Simulation summary

compound  symmetry  method  cell volume (16 atoms) [Å³]
MgCu₂TiS₄  I-4  MS2  314.7